Simulation summary

Task: estimate the GGA-PBEsol result for the strontium tin lead oxide Sr₂SnPbO₆ (Pmm2).
Answer: conventional cell volume 144.1 Å³ and number of formula units Z 1

Task: estimate the SevenNet-l3i5 (machine-learned potential) result for the sodium lithium yttrium telluride NaLiY₂Te₄ (Cm).
Answer: volume of the unit cell 491.2 Å³ and number of formula units Z 2

Q: What does r²SCAN give for the tantalum rhenium silicide Ta₅ReSi₂ (P-4m2)?
A: The volume of the unit cell (8 atoms) is 127.9 Å³.

Q: What does GGA-PBE give for CsKZnS₂O₆ (R3m)?
A: The cell volume V (hexagonal axes) is 552.2 Å³, the number of formula units Z is 3 and the volume per atom is 16.73 Å³.

Q: What does MS0 give for MgCu2SnSe4 (I-4)?
A: The unit-cell volume is 382.2 Å³ and the number of formula units Z is 2.

Task: estimate the MACE-MPA-0 (machine-learned potential) result for SRO (Imma).
Answer: conventional cell volume (20 atoms) 251.1 Å³

Task: estimate the HSE12 result for intermetallic LaYMg₄Cd₂ (P4/mmm).
Answer: volume of the conventional unit cell (Z = 1) 193.8 Å³

Q: What does rev-vdW-DF2 give for Nb2Mo2SeTe7 (P3m1)?
A: The unit cell volume is 303.7 Å³, the number of atoms in the cell is 12 and the volume per atom is 25.30 Å³.

Q: What does GGA-PBEsol give for intermetallic FeCo₅Al₄ (P4/mmm)?
A: The unit cell volume is 112.3 Å³ and the number of formula units Z is 1.

Task: estimate the TPSS result for TaSb2 (P4/nmm).
Answer: cell volume V 136.2 Å³, number of formula units Z 2 and volume per atom 22.71 Å³

Task: estimate the GGA-PBEsol result for Au₂ZnSiS₄ (Pmn2₁).
Answer: unit-cell volume (Z = 2) 321.2 Å³

Task: estimate the r2SCAN+SOC result for LaScIn (P4/nmm).
Answer: unit cell volume (Z = 2) 180.7 Å³

Q: What does r²SCAN give for intermetallic CrRh₃Ir₆ (P2₁/m)?
A: The unit cell volume (20 atoms) is 277.8 Å³.

Task: estimate the MACE-MPA-0 (machine-learned potential) result for the bismuth ruthenium oxide BiRuO₃ (R3m).
Answer: unit cell volume (hexagonal axes, Z = 3) 202.1 Å³ and volume per atom 13.47 Å³

Q: What does r2SCAN+rVV10 give for the bismuth indium oxide BiInO₂ (P6₃/mmc)?
A: The cell volume is 132.7 Å³ and the number of atoms in the cell is 8.

Task: estimate the r²SCAN result for the potassium lutetium fluoride KLu₂F₇ (Cmmm).
Answer: unit cell volume (20 atoms) 324.8 Å³

Task: estimate the MACE-MPA-0 (machine-learned potential) result for TaNi2Al (Fm-3m).
Answer: unit cell volume (Z = 4) 213.0 Å³ and volume per atom 13.31 Å³

Q: What does PET-OMat-S+D3(BJ) (machine-learned potential) give for IrAsTe (Pmn2₁)?
A: The cell volume (6 atoms) is 122.6 Å³.

Task: estimate the r²SCAN result for Cu2ZnSnS2Se2 (Fmm2).
Answer: cell volume V (Z = 4) 684.6 Å³

Q: What does HSEsol give for the magnesium cadmium oxide MgCd₂O₃ (P-3m1)?
A: The unit cell volume is 68.82 Å³, the number of atoms in the cell is 6 and the volume per atom is 11.47 Å³.

Task: estimate the vdW-DF-cx result for Mg₄HgSeTe₄ (Imm2).
Answer: unit cell volume (20 atoms) 652.7 Å³

Q: What does vdW-DF3-opt1 give for P₂Te₃ (C2/m)?
A: The volume of the unit cell is 254.6 Å³, the number of atoms in the cell is 10 and the volume per atom is 25.46 Å³.

Task: estimate the GGA-PBE result for the neodymium cobalt aluminum sulfide Nd₃CoAlS₇ (P6₃).
Answer: cell volume V (24 atoms) 520.3 Å³

Task: estimate the GGA-PBEsol result for 3C-silicon carbide.
Answer: unit cell volume (8 atoms) 82.83 Å³

Q: What does GGA-PBEsol give for intermetallic MgScPt₂Ga₂ (P-3m1)?
A: The unit-cell volume (Z = 1) is 98.18 Å³.

Q: What does PET-OMat-S (machine-learned potential) give for PbMgSSe (P4/mmm)?
A: The unit cell volume (4 atoms) is 98.41 Å³.

Q: What does r2SCAN+rVV10 give for ordered Hg₀.₇₅Zn₀.₂₅Te (I-42m)?
A: The unit cell volume (16 atoms) is 526.6 Å³.

Task: estimate the HSE03 result for intermetallic Mg₄LaY (F-43m).
Answer: unit cell volume (24 atoms) 655.4 Å³ and volume per atom 27.31 Å³

Q: What does SevenNet-0+D3(BJ) (machine-learned potential) give for the lead tin oxide PbSn₃O₈ (Cmmm)?
A: The volume of the unit cell (24 atoms) is 308.7 Å³ and the volume per atom is 12.86 Å³.

Q: What does EAM (force field) give for intermetallic PtAu (R-3m)?
A: The cell volume V (hexagonal axes) is 102.6 Å³ and the number of atoms in the cell is 6.

Task: estimate the r2SCAN+D4 result for the lanthanum indium selenide La₄In₅Se₁₃ (Pbam).
Answer: unit cell volume 1183 Å³ and number of formula units Z 2

Task: estimate the PET-OMAD-S (machine-learned potential) result for η2-AlCu.
Answer: unit cell volume (20 atoms) 272.0 Å³